DFT results

* Y3CdN in Pm-3m: DFT (r2SCAN) ρ 5.82 g/cm3, cohesive energy per atom 4.64 eV atom⁻¹, density of states at the Fermi level 0.35 per eV per atom